First-principles data

As2KRbS4 (space group #5)
functional: r2SCAN+SOC
energy separation of the spin-split valence bands: 1 meV
spin splitting ΔCB: 2 meV

La3AsO7 (space group Cmcm)
functional: r2SCAN+SOC
energy separation of the spin-split valence bands: 0.00 meV
linear spin-splitting coefficient for holes: 0.00 eV Å
spin splitting ΔCB: 0.00 meV
CB spin-splitting coefficient α: 0.00 eV Å

C7H15ClN2O4 (space group #1)
functional: r2SCAN+SOC
energy separation of the spin-split valence bands: 0.00 meV
spin splitting ΔCB: 0.00 meV

Cl4PbZn (space group #141)
functional: r2SCAN+SOC
energy separation of the spin-split valence bands: 0.00 meV
linear spin-splitting coefficient for holes: 0.00 eV Å
spin splitting ΔCB: 0.00 meV
CB spin-splitting coefficient α: 0.00 eV Å

AcNa2S4Y (space group #10)
functional: r2SCAN+SOC
energy separation of the spin-split valence bands: 0.00 meV
linear spin-splitting coefficient for holes: 0.00 eV Å
spin splitting ΔCB: 0.00 meV
CB spin-splitting coefficient α: 0.00 eV Å

MgN2Sr2 (space group #72)
functional: r2SCAN+SOC
energy separation of the spin-split valence bands: 0.00 meV
linear spin-splitting coefficient for holes: 0.00 eV Å
spin splitting ΔCB: 0.00 meV
CB spin-splitting coefficient α: 0.00 eV Å

(C6H4O2)(C6I2F4) (space group P-1)
functional: r2SCAN+SOC
energy separation of the spin-split valence bands: 0.00 meV
linear spin-splitting coefficient for holes: 0.00 eV Å
spin splitting ΔCB: 0.00 meV
CB spin-splitting coefficient α: 0.00 eV Å

beta-bismuth trifluoride
functional: r2SCAN+SOC
energy separation of the spin-split valence bands: 0.00 meV
linear spin-splitting coefficient for holes: 0.00 eV Å
spin splitting ΔCB: 0.00 meV
CB spin-splitting coefficient α: 0.00 eV Å